Calculated properties

1. Au3Cu (space group Pm-3m), -1.5% uniaxial strain along [111]: EAM (force field) (remark: without LO-TO splitting) highest zone-center phonon frequency 179 cm⁻¹
2. RhPt₈ (space group I4/mmm): MACE-MPA-0 (machine-learned potential) (remark: without LO-TO splitting) highest zone-center phonon frequency 170 cm⁻¹
3. Mg2GaPN4 (space group Pmn21), -1.6% biaxial strain in the (001) plane: r2SCAN+D3(BJ) (remark: without LO-TO splitting) highest zone-center phonon frequency 957 cm⁻¹
4. CuCd₂AlSe₄ (space group I4̄2m): PET-OMat-S (machine-learned potential) (remark: without LO-TO splitting) highest zone-center phonon frequency 326 cm⁻¹